Calculated properties

| Formula | Space group | Case | Theory | Remark | Heat of solution at saturation [eV] | Change of volume [Å³ per solute atom] |
|---|---|---|---|---|---|---|
| Ti3NbN4 | Pm-3m | dilute Au solute | r2SCAN | it replaces N | 4.87 | 15.6 |
| titanium oxide Ti6O | P-31c | dilute limit of As doping | r2SCAN | it replaces Ti | 2.32 | -1.5 |